Simulation summary

In2AlSb3 in I-4m2, Sb on Al's site, in the growth that favours it most; r2SCAN+rVV10 with HSE06 band edges; E_form (E_F at midgap) 1.24 eV